* Na2GaVF8 in Cmmm: r2SCAN + SOC orbital moments (spins along a, V) -0.046 μB, orbital moments (spins along c, V) -0.032 μB
* Fe9 La2 Zr1 in R-3m: r2SCAN + SOC orbital moments (spins along c, La) -0.015 μB
* KLiMn2Si4O12 in C2/m: r2SCAN + SOC orbital moments (spins along [301], Mn) -0.020 μB
* As2 Ni4 Ti1 in P4<sub>2</sub>/mnm: r2SCAN + SOC orbital moments (spins along c, Ni) 0.004 μB, orbital moments (spins along a, Ti) -0.002 μB, orbital moments (spins along a, Ni) 0.006 μB